| formula | method | ΔE$_v$ (film relative to the substrate) [eV] |
|---|---|---|
| tetragonal CuGaTe$_2$(110)/cubic AlSb(110) heterointerface | r2SCAN+rVV10 | 0.26 |